First-principles data

When Co3Bi (space group I4/mmm) is calculated with PBEsol+DMFT, the electronic specific-heat coefficient γ is 79.48 mJ/(mol K²).

When the (10-10) surface plane of Ti5Co7 (space group P-3m1, No. 164) (slab thickness = 8.2 Å) is calculated with PBEsol+DMFT, the electronic specific-heat coefficient γ is 59.66 mJ/(mol K²).

We ran PBEsol+DMFT on Sc2Ni2Zn (space group Immm, No. 71) (-2.25% (010) biaxial strain, out-of-plane dimension fixed) and found that its electronic specific-heat coefficient γ is 7.975 mJ/(mol K²).

We ran PBEsol+DMFT on Co2Al2PbSi (space group Imma, No. 74) (lattice fixed to that of Co2Al2SiGe) and found that its electronic specific-heat coefficient γ is 9.012 mJ/(mol K²).

We ran PBEsol+DMFT on Au3Pd2In (space group P-6m2, No. 187) (lattice fixed to that of Au3Ag2In) and found that its electronic specific-heat coefficient γ is 4.692 mJ/(mol K²).

When Ti2Se (space group P63/mmc, No. 194) (lattice fixed to that of Hf2Se) is calculated with PBEsol+DMFT, the electronic specific-heat coefficient γ is 7.377 mJ/(mol K²).

When the (110) surface of Rh4Co (space group I4/m) (8.3 Å film) is calculated with PBEsol+DMFT, the electronic specific-heat coefficient γ is 49.405 mJ/(mol K²).

We ran PBEsol+DMFT on W2VS5Te (space group P3m1, No. 156) (lattice fixed to that of W2ZrS5Te) and found that its electronic specific-heat coefficient γ is 15.660 mJ/(mol K²).